Bi<sub>8</sub>Te<sub>9</sub> (space group R-3m, #166), n-type carriers; HSE06 + SOC; thermopower S with 1e+18 carriers/cm³ at 900 K: -41 μV K⁻¹; thermopower S with 1e+19 carriers/cm³ at 900 K: -43 μV K⁻¹; thermopower S with 1e+20 carriers/cm³ at 900 K: -65 μV K⁻¹
double perovskite Ba<sub>2</sub>TmRuO<sub>6</sub>; r2SCAN meta-GGA; average spin moment m<sub>s</sub> per Ru site including the moments it induces: 2.89 μ_B
Sr<sub>3</sub>SnN (space group P-1, #2); r²SCAN+rVV10; zz component of the Sn electric-field-gradient tensor in its principal axis system: 15.8 ×10²¹ V/m²; asymmetry parameter of the electric field gradient at Sn: 0.80; zz component of the N electric-field-gradient tensor in its principal axis system: 2.26 ×10²¹ V/m²; asymmetry parameter of the electric field gradient at N: 0.61; absolute value of eQV_zz/h at the nitrogen nucleus: 1.12 MHz; highest nuclear quadrupole resonance frequency of nitrogen: 1.01 MHz
4H-SiC channel with a Hf<sub>0.6</sub>Ta<sub>0.4</sub>O<sub>1.6</sub>N<sub>0.4</sub> dielectric; dielectric-dependent PBE0 (remark: a learned potential made the glass); calculated forbidden gap width of the dielectric: 4.418 eV
C<sub>8</sub>H<sub>15</sub>F<sub>6</sub>N<sub>2</sub>P (space group P2<sub>1</sub>/m, #11); r²SCAN+rVV10; zz component of the P electric-field-gradient tensor in its principal axis system: 0.38 ×10²¹ V/m²; asymmetry parameter of the electric field gradient at P: 0.09
ScGa<sub>2</sub>AlO<sub>6</sub> (space group C2/c, #15); r2SCAN meta-GGA; number of 3p electrons per aluminum atom in filled states: 0.6; centre of gravity of the occupied Al 3p states with respect to the top of the valence band: -3.78 eV; number of 2p electrons per oxygen atom in filled states: 5.0; centre of gravity of the occupied O 2p states with respect to the top of the valence band: -2.54 eV
Ti2V2Al3 (space group Cmmm); r2SCAN meta-GGA; volume: 15 Å3/atom
Sn<sub>2</sub>TiSe<sub>4</sub>Te<sub>2</sub> (space group C2/m, #12); HSE06+D3(BJ); formation energy: -0.6 eV atom⁻¹